First-principles data

Mg2AsN3 (Cmc21), Mg on As's site, in equilibrium with the phases into which the crystal would decompose | r²SCAN with HSE06 band edges | defect formation energy at the valence band maximum (q = -2) 7.97 eV | defect formation energy at the valence band maximum (q = -3) 11.03 eV
Mg2HgZnSe4 (I-42m), Mg vacancy defect, optimal growth conditions for forming the defect | r²SCAN+rVV10 with HSE06 band edges | defect formation energy at the valence band maximum (q = +4) 1.20 eV | defect formation energy at the valence band maximum (q = +3) 1.02 eV | defect formation energy at the valence band maximum (q = +2) 0.99 eV | defect formation energy at the valence band maximum (q = +1) 1.99 eV | defect formation energy at the valence band maximum (q = 0) 2.10 eV | defect formation energy at the valence band maximum (q = -1) 2.77 eV